Task: estimate the r2SCAN meta-GGA result for samarium tantalate (SmTaO4) [C2/c, #15].
Answer: modulus of rigidity 72.6 GPa, Young's modulus 189 GPa, Poisson ratio (ν) 0.30, mass per unit volume 8.51 g/cm^3, bulk modulus 154 GPa and universal anisotropy index A^U 0.31
When it is measured, the density is 8.55 g/cm³ (X-ray diffraction).

Task: estimate the r2SCAN meta-GGA result for HfNbCr4 [F-43m, #216].
Answer: Fermi-level DOS including spin-orbit effects 0.54 per eV per atom and cohesion energy calculated with SO coupling 4.29 eV per atom

Q: What does r2SCAN with HSE06 band edges give for Mo vacancy in BaMo4O8(PO4)2 [I-42m] (in the growth that favours it most)?
A: The defect formation energy at the valence band maximum (q = -3) is 10.35 eV, the defect formation energy at the valence band maximum (q = -4) is 13.50 eV, the defect formation energy at the valence band maximum (q = -5) is 17.53 eV and the defect formation energy at the valence band maximum (q = -6) is 20.86 eV.

Q: What does r2SCAN+rVV10 give for TlBiI4 [C2/c, #15]?
A: The principal EFG component V_zz at the Tl site is 4.18 ×10²¹ V/m², the asymmetry parameter η of the Tl EFG tensor is 0.59, the principal EFG component V_zz at the Bi site is 1.44 ×10²¹ V/m², the asymmetry parameter η of the Bi EFG tensor is 0.57, the abs(C_Q) for Bi is 14.7 MHz and the highest Bi NQR frequency is 2.38 MHz.